Computed values

monoclinic Cs₄Cu₂Ga₂Mg₂S₃Se₅ in C2 by HSEsol -> volume of the unit cell 1896 Å³, number of formula units Z 4
rhombohedral AlGa₃NbZr in R3m by PBEsol -> conventional cell volume (hexagonal axes, Z = 3) 287.0 Å³
cubic MoNa₄O₈W in F4̄3m by PET-MAD-S 1.6 (machine-learned potential) -> volume of the conventional unit cell 743.8 Å³, number of formula units Z 4, volume per atom 13.28 Å³
Li3PdH2 in P-3m1 by r2SCAN -> unit cell volume (6 atoms) 59.22 Å³
tetragonal Ni₂O₆Sr₃ in I4/mmm by r2SCAN+U -> cell volume (Z = 2) 291.1 Å³
tetragonal Au₂BaO₂ in I4₁/amd by MACE-MPA-0 (machine-learned potential) -> volume of the conventional unit cell 386.4 Å³, number of formula units Z 4, volume per atom 19.32 Å³
rhombohedral antimony by r2SCAN -> volume of the conventional unit cell (hexagonal axes, 6 atoms) 189.6 Å³
monoclinic aluminum niobate in P2₁/c by SevenNet-0 (machine-learned potential) -> cell volume (Z = 2) 115.0 Å³